1. melt-quenched amorphous B–N (54 at.% B and 46 at.% N, 2.151 g/cm3): r2SCAN+rVV10 (remark: a learned potential made the glass; this method failed its lab check; its conductivities tend to be low) Allen-Feldman thermal conductivity at 300 K 1.46 W/(m K), thermal diffusivity at 300 K 0.774 mm²/s
2. YCu3(OH)6Cl3 (#164): DFT-r2SCAN mean electron mass 22.00 m_e
3. Ge7C5 (#8): DFT (LDA) (remark: doubtful) density of states within about 0.4 eV of the Fermi level 0.127 states/eV per atom
4. La3Ir2Si4 (C2/m): DFT-r2SCAN resistivity times mean free path along worst axis 33.9 ×10⁻¹⁶ Ω m²
5. Y contact on InGaP2(001): DFT-r2SCAN interface energy -3.62 J/m²
6. ScInSe2 (#166): DFT-r2SCAN (remark: without LO-TO splitting) top optical phonon 270 cm-1
7. TlYbS2 (#166), 300 K: DFT-r2SCAN lattice thermal conductivity within one 100 nm grain (a) 1.9 W/(m K), lattice thermal conductivity within one 100 nm grain (b) 1.9 W/(m K), lattice thermal conductivity within one 100 nm grain (c) 0.73 W/(m K)
8. GdPuMn2As2O2 (P4mm): DFT-r2SCAN states at the Fermi level per eV per atom of its element (As 4p) 0.009, states at the Fermi level per eV per atom of its element (O 2p) 0.029
9. melt-quenched amorphous hafnium-oxygen (33.3 at.% Hf and 66.7 at.% O), Ir_Hf defect, site-averaged: DFT-r2SCAN (remark: the same calculation in HSE06 failed its lab check; a learned potential made the glass) transition level above valence band (+1/0) 1.16 eV, transition level above valence band (0/-1) 1.84 eV, transition level above valence band (-1/-2) 2.93 eV, transition level above valence band (-2/-3) 2.84 eV, transition level above valence band (-1/-3) 2.89 eV
10. CuInP2Se6 (#163): r2SCAN+rVV10 layer thickness between outermost nuclei 3.39 Å, layer strain when freed 0.0 %, layer spacing in the crystal 6.66 Å, shortest contact between layers 3.82 Å
11. CaMn2GeN4 (P21/c): DFT-r2SCAN energy of formation -0.65 eV/atom
12. Cu3PS4 (Pmn21), V on Cu's site, site 2a at 0 0.15 0: r2SCAN with HSE06 band edges emission width at 300 K (hole capture at charge 0) 0.37 eV
13. MgInGaF6 (#149): DFT-r2SCAN largest Pockels coefficient 1.92 pm/V, largest n3r 7.27 pm/V, largest n3r over the permittivity along the field 0.82 pm/V
14. PbTiO3 (#15), Cl_O defect, site (0.14, 0.22, 0.85), multiplicity 8, Wyckoff letter f: r2SCAN with HSE06 band edges transition level above valence band (+1/0) 3.10 eV, transition level below conduction band (+1/0) 0.75 eV
15. IrIn5 (I4/mcm): DFT-r2SCAN states at Fermi level with spin-orbit coupling 0.38 per eV per atom
16. P63/m Ba4Ta2O9(0001) on P21/c SrBiO3(011): r2SCAN+rVV10 work of separation 1.59 J/m², shortest distance across 2.43 Å, interface dipole -1.66 eV